Calculated properties

When HgTi [P4/mmm] is calculated with DFT (r2SCAN), the magnetic moment is 0.00 μB/formula unit.
When CuO₈Pt₅ [P-4m2] is calculated with DFT (r2SCAN) (remark: the magnetic order is undecided), the total magnetic moment per formula unit is 0.90 μB.
We ran hybrid DFT (HSE06) on AsBeGaTe [R3m] and found that its magnetic moment per formula unit is 0.00 μB.
We ran DFT (PBEsol) on Ag₃Mn₃S₈V [R-3m] and found that its net moment m per formula unit is 11.88 μ_B.
When Eu3In3Bi4 [I-43d] is calculated with PBE+U (remark: another spin order may be lower), the magnetic moment is 21.7 μB/formula unit.
We ran DFT (r2SCAN) on Al₄CoCu₃ [Im-3m] and found that its magnetic moment is 0.00 μB/formula unit.
When L21 AlAu₂Mn is calculated with DFT-LDA, the total magnetic moment per formula unit is 3.64 μB.
When Co₅P₂Si [P4/nmm] is calculated with r2SCAN+rVV10, the total spin moment is 0.00 μB/formula unit.
When h-BN-type OZn [P6₃/mmc] is calculated with DFT-LDA, the total spin moment is 0.00 μB/formula unit.
We ran DFT (r2SCAN) on AcOsSi [P4/nmm] and found that its magnetic moment is 0.00 μB per formula unit.
We ran DFT (r2SCAN) on Ca₃Ni₄Si₄ [Immm] and found that its total magnetic moment per formula unit is 0.00 μB.
We ran r2SCAN+U on Ca₃Mn₃O₉Y [P1] and found that its magnetic moment is 12.0 μB/formula unit.
We ran hybrid DFT (HSE06) on ZrCoC [P-62m] (remark: other calculations of this phase find no net moment) and found that its total spin moment is 1.56 μB per formula unit.
When CaLa [Pmmn] is calculated with DFT (r2SCAN), the magnetic moment is 0.00 μB/formula unit.
We ran DFT (PBEsol) on CsCl-type CoFe and found that its magnetic moment is 4.51 μB per formula unit.
When CoCu₂S₄Sn [I-42m] is calculated with hybrid DFT (HSE06) (remark: in its own antiferromagnetic order), the total spin moment is 0.00 μB/formula unit.